Calculated properties

According to r²SCAN, Li2VO2(PO4) in Pna2_1, No. 33 has a mean phonon frequency ⟨ω⟩ for Li atoms of 332 cm-1, a mean phonon frequency ⟨ω⟩ for V atoms of 376 cm-1, a mean phonon frequency ⟨ω⟩ for P atoms of 633 cm-1 and a mean phonon frequency ⟨ω⟩ for O atoms of 499 cm-1.